1. RbKMnBr4 (P21/m): r2SCAN+U+rVV10 shifted to the HSE06 gap refractive index n along [010] at λ = 589 nm 1.72, refractive index (589 nm, nearly ⊥ bc plane) 1.73, 589 nm refractive index for polarization 6° off the c-axis 1.73
2. YHfAg6 (Pmm2): DFT-r2SCAN ΔH_f -0.11 eV/atom